Crystal	Space group	Method	Unit cell volume [Å³]	Number of formula units Z
Ni2GeO4	Fd-3m	DFT (PBEsol)	551.4	8